Computed values

r2SCAN predicts that YCo2P2 (P-3m1) has an unscreened Drude ħω_p of 4.73 eV, a lowest principal unscreened plasma frequency of 3.97 eV, an energy of the lowest plasmon mode of 18.96 eV, a plasmonic quality factor −ε1/ε2 at 633 nm of 0.25, an opaque-surface solar absorptance α_sol of 46 % and a fraction of daylight transmitted by a 10-nm-thick film of 33 %. r2SCAN predicts that the C–F complex (C_S–F_S) in 2H-MoS2 has an acceptor ionization energy (0/-) of 0.24 eV. PBE0 gives tetragonal PdPbF4 (#140) a high-frequency dielectric constant of 3.03, a frequency of the lowest Γ-point optical mode of 58 1/cm and a frequency of the highest optical mode at the Γ point (LO–TO splitting included) of 549 1/cm. r²SCAN with HSE06 band edges predicts that a N monovacancy (V_N) in cubic ordered Ga0.75Al0.25N (#215) (in the growth limit that most favours this defect) has a formation energy (EF = Eg/2) of 1.95 eV. HSE06 gives triclinic Fe4HoBaO7 (#1) (remark: 4f moments left out) a maximum absolute local magnetic moment on Fe (atomic-sphere integration) of 3.76 Bohr magnetons and a maximum absolute local magnetic moment on O (atomic-sphere integration) of 0.22 Bohr magnetons. r²SCAN+rVV10 predicts that monoclinic MnCoNiTe3 (#11) has an average atomic basin volume of nickel from Bader analysis of 12.5 Å³, an average atomic basin volume of cobalt from Bader analysis of 13.5 Å³, an average atomic basin volume of manganese from Bader analysis of 12.1 Å³ and an average atomic basin volume of tellurium from Bader analysis of 32.3 Å³. r2SCAN gives the (100) surface of half-Heusler ScPdBi (F-43m) (remark: may be polar) a γ_surf of 1.19 J m-2. r2SCAN predicts that tetragonal Ga2Rh4CrMg (#123) has an elastic stiffness constant C11 of 331 GPa, an elastic stiffness constant C12 of 98.0 GPa, an elastic stiffness constant C13 of 142 GPa, an elastic stiffness constant C33 of 286 GPa, an elastic stiffness constant C44 of 118 GPa and an elastic stiffness constant C66 of 72.0 GPa. r²SCAN with HSE06 band edges predicts that an O monovacancy (V_O) in tetragonal Cu2BiLaO2S2 (#99) (in the growth limit that most favours this defect) (remark: further charges may be stable) has a formation energy (EF = Eg/2) of 1.66 eV. r2SCAN predicts that tetragonal Ti2Sc2Sb2N (#139) has a product of resistivity and electron mean free path along the least favourable axis of 43.2 ×10⁻¹⁶ Ω m². HSE06, on the structure from r²SCAN+U gives MnTeO3 (Pnma) an electronic contribution to the relative permittivity at the HSE06 level of 4.48. r2SCAN gives a (001) film of RbNaCdO2 (about 7 Å thick (on the ordered crystal's own axes), with Tl for the outermost Rb) an ionization potential (IP) of 4.56 eV.